Calculated properties

NaBC in P6₃/mmc, no. 194 by r2SCAN, harmonic, at constant volume → harmonic heat capacity at 298 K by r2SCAN 43.8 J/(mol K)